Calculated properties

Compound & Space group & Functional & Result \\
\hline
rock-salt MgO & - & r2SCAN+rVV10 & cell volume (8 atoms) 73.29 Å³ \\
InCd₂NaS₄ & I4̄2m & r2SCAN meta-GGA & volume of the unit cell 415.9 Å³; number of formula units Z 2; volume per atom 26.00 Å³ \\